Formula; Space group; System; measured; Functional; Remark; Result
Ag2S2O7; P-1; -; -; DFT-r2SCAN; -; "highest phonon frequency 1319 cm-1; highest longitudinal phonon frequency at gamma 1319 cm-1; mean phonon frequency 447 cm-1; Debye temperature of the mean phonon frequency 857 K; widest phonon gap 205 cm-1; zero point energy 83.1 meV/atom"
Ba2GaSbO; P21/m; -; -; r2SCAN+rVV10; -; "rms displacement at 298 K (Sb, a) 0.103 Å; rms displacement at 298 K (Sb, b) 0.099 Å; rms displacement at 298 K (Sb, c) 0.111 Å; rms displacement at 298 K (O, a) 0.109 Å; rms displacement at 298 K (O, b) 0.108 Å; rms displacement at 298 K (O, c) 0.124 Å"
rock-salt YbS; -; -; bulk modulus 74 GPa; DFT-r2SCAN; -; bulk modulus 68 GPa
TiRuRhAl; F-43m; 300 K; -; DFT-r2SCAN; -; "median free path (heat carriers) 48 nm; median speed (heat carriers) 3.3 km/s; median lifetime (heat carriers) 15 ps"
InGa3Te3S; P3m1; -1% isotropic strain within the (0001) plane; -; rVV10; -; lowest optical phonon at the zone centre (negative if imaginary) 17.25 cm⁻¹
VNi5Ge3(11-20) slab; P63/mcm; -; -; DFT-r2SCAN; -; surface energy 1.78 J/m²
MgTi2In2; P4/mbm; -; -; DFT-r2SCAN; -; "states at the Fermi level per eV per atom of its element (Ti 3d) 1.13; states at the Fermi level per eV per atom of its element (In 5s) 0.006; states at the Fermi level per eV per atom of its element (In 5p) 0.19"
NdN; Fm-3m; -; density 7.69 g/cm³ (cubic, 298 K); DFT-r2SCAN; 4f levels left out; "energy above hull 0.0 meV/atom; density 7.67 g/cm³"